Simulation summary

compound  symmetry  theory  result
Ag1 As2 K5  R-3m  HSE06  unit cell volume (hexagonal axes) 789.7 Å³; number of formula units Z 3
NaCuMn3Se4  Cm  r²SCAN  unit cell volume (18 atoms) 435.4 Å³
Au6 Ca5 Sc1  Cmmm  r²SCAN  unit cell volume 544.3 Å³; number of formula units Z 2; volume per atom 22.68 Å³
Al3 Au2 Ba1  C2/m  PET-OMat-S (machine-learned potential)  unit cell volume 545.7 Å³; number of atoms in the cell 24
H1 Pt1  Fm-3m  PBE  unit cell volume (8 atoms) 73.98 Å³
Fe1 Zr2  I4/mmm  r²SCAN  unit cell volume (6 atoms) 112.5 Å³
chalcopyrite CuInS2  -  PBEsol  unit cell volume 332.4 Å³; number of atoms in the cell 16; volume per atom 20.78 Å³
CdSiPCl  P3m1  rev-vdW-DF2  unit cell volume (8 atoms) 192.3 Å³
Nb4 Se6 Te2 Ti1  P6_3/mmc  PBEsol  unit cell volume (Z = 2) 538.2 Å³
Au1 Ba2 O6 Y1  Fm-3m  r²SCAN  unit cell volume 590.0 Å³; number of atoms in the cell 40
Tl3VSe4  I-43m  LDA  unit cell volume (Z = 2) 425.3 Å³
Cl1 I1 K1 Li1  R3m  PBE  unit cell volume (hexagonal axes) 362.1 Å³; number of formula units Z 3
O8 Pb2 Si1 Sn1  Immm  SevenNet-l3i5 (machine-learned potential)  unit cell volume 297.8 Å³; number of formula units Z 2
InGaAsN  I212121  PET-OMAD-S (machine-learned potential)  unit cell volume (16 atoms) 294.5 Å³; volume per atom 18.41 Å³
Hf1 La3 Li1 O9 Ti1  P1  r²SCAN  unit cell volume 385.5 Å³; number of atoms in the cell 30
Ca2 Cu2 In3  C2/m  r²SCAN  unit cell volume (14 atoms) 315.6 Å³; volume per atom 22.54 Å³
I2 Li1 Tl1  Cmcm  r²SCAN  unit cell volume (16 atoms) 595.9 Å³; volume per atom 37.25 Å³
Al4 Cd1 S1 Sb4  I-4  r²SCAN+rVV10  unit cell volume 556.6 Å³; number of atoms in the cell 20; volume per atom 27.83 Å³
perovskite SrTaO2N  I4/mcm  HSE06  unit cell volume 257.6 Å³; number of atoms in the cell 20
Hf1 Se6 Ti1 V1  Cm  BEEF-vdW  unit cell volume (18 atoms) 444.8 Å³; volume per atom 24.71 Å³
GaHfSbO6  P21  r²SCAN+rVV10  unit cell volume (36 atoms) 398.5 Å³; volume per atom 11.07 Å³
Br1 N1 Zr1  R-3m  r²SCAN+rVV10  unit cell volume (hexagonal axes, Z = 6) 337.3 Å³
Cd1 Pb1 S5 Sn2 Zn1  I4mm  PBE  unit cell volume (Z = 2) 468.7 Å³
As2 Ba1 Ru1 Ta1  I-4m2  PBEsol  unit cell volume (Z = 2) 216.2 Å³